* orthorhombic Ga2InP3 in Imm2: PET-MAD-S 1.6 (machine-learned potential) conventional cell volume 263.2 Å³, number of formula units Z 2, volume per atom 21.93 Å³
* tetragonal Ac2HgO2 in I4/mmm: r2SCAN+rVV10 cell volume 244.3 Å³, number of formula units Z 2
* tetragonal CoTi2Zn in P4/mmm: PBEsol unit cell volume 55.06 Å³, number of atoms in the cell 4
* Ga2AlSbAs2 in I-4m2: PET-OMAD-S (machine-learned potential) volume of the conventional unit cell 295.5 Å³, number of formula units Z 2
* tetragonal Cu4ScTi in P4/mmm: r2SCAN unit cell volume 83.76 Å³, number of atoms in the cell 6
* rhombohedral NaSe2Tb in R-3m: r2SCAN+rVV10 volume of the conventional unit cell (hexagonal axes, 12 atoms) 303.0 Å³
* ZrTiVN3 in Imm2: HSE06 unit cell volume (Z = 2) 119.7 Å³
* orthorhombic AlInN3Y in Imm2: rSCAN volume of the conventional unit cell (12 atoms) 143.1 Å³
* trigonal Cu2LiP2Yb in P-3m1: BEEF-vdW unit cell volume 89.41 Å³, number of formula units Z 1
* cubic F8HgMgNa4 in F-43m: r2SCAN cell volume 780.6 Å³, number of formula units Z 4, volume per atom 13.94 Å³
* monoclinic O3Pb2 in P21/c: PBE0 conventional cell volume (20 atoms) 311.6 Å³
* monoclinic AuSb2Si2 in C2/c: PBE volume of the unit cell (Z = 4) 488.5 Å³
* monoclinic ordered BiGa0.5Al0.5O3 in Pm: r2SCAN+rVV10 unit-cell volume (10 atoms) 122.9 Å³
* tetragonal Ni2SSe in I-4m2: PBEsol cell volume V 535.5 Å³, number of formula units Z 8, volume per atom 16.74 Å³
* rhombohedral Ga2HgS2 in R-3m: r2SCAN+rVV10 volume of the unit cell (hexagonal axes) 2744 Å³, number of formula units Z 24, volume per atom 22.87 Å³
* triclinic ordered SnPbSe0.25S0.25Te1.5 in P-1: PET-MAD-S 1.6 (machine-learned potential) unit-cell volume (16 atoms) 513.3 Å³
* monoclinic O8Si2SnTi in Pm: PBE cell volume 118.3 Å³, number of atoms in the cell 12
* Pt2CuAl in P4/mmm: r2SCAN+rVV10 unit cell volume (4 atoms) 54.48 Å³
* BeCd3Se2Te2 in Pmm2: r2SCAN unit cell volume (8 atoms) 228.9 Å³, volume per atom 28.62 Å³
* Ta2Cr3Mn in R-3m: PBEsol conventional cell volume (hexagonal axes, 18 atoms) 238.4 Å³
* Zr3PtGa5 in P-62m: MACE-MPA-0 (machine-learned potential) volume of the conventional unit cell (9 atoms) 159.3 Å³
* TiNiSi4 in P4/mmm: LDA unit cell volume 84.72 Å³, number of atoms in the cell 6, volume per atom 14.12 Å³
* monoclinic CsH2O4P in P21/m: AM05 conventional cell volume (Z = 2) 241.9 Å³
* tetragonal BaPd2S3 in P41212: r2SCAN volume of the conventional unit cell 573.4 Å³, number of formula units Z 4
* orthorhombic O10Sn3Zr2 in Cmmm: MACE-MPA-0 (machine-learned potential) unit cell volume (60 atoms) 776.5 Å³
* triclinic Ga2MgSSe3 in P1: PBEsol cell volume (Z = 1) 170.1 Å³, volume per atom 24.31 Å³
* monoclinic ordered Sn0.5Ge0.5Se0.5Te0.5 in P21/m: rVV10 volume of the unit cell 239.5 Å³, number of atoms in the cell 8
* orthorhombic In2Te in Fmm2: PBEsol unit cell volume (Z = 4) 353.0 Å³
* cubic Cs3FS in Pm-3m: r2SCAN+D4 unit-cell volume (Z = 1) 178.2 Å³
* monoclinic Ge2NbSi6Ti2Zr in C2: PET-OMat-S (machine-learned potential) unit cell volume (24 atoms) 370.8 Å³
* orthorhombic Ca3Cd2 in Immm: HISS cell volume (10 atoms) 331.8 Å³
* face-centered cubic Tl: PBE+D3(BJ) unit cell volume (4 atoms) 117.3 Å³